Calculations on NaLa(CO3)2 (space group Pmc21) with r2SCAN shifted to the HSE06 gap yield a long-wavelength index of refraction of 1.67, an optical permittivity ε_opt of 2.78, a real part of the complex refractive index at 589 nm of 1.68, a Δn (long-wavelength limit) of 0.129, a birefringence Δn at 589 nm of 0.134 and an Abbe value of 65.